DFT results

* D03 Ta3W: r²SCAN zero point swelling 0.18 % of volume, volume at 300 K 17.47 Å³/atom, density at 300 K 17.26 g/cm³, static bulk modulus 228 GPa, bulk modulus at 0 K 226 GPa, bulk modulus at 300 K 224 GPa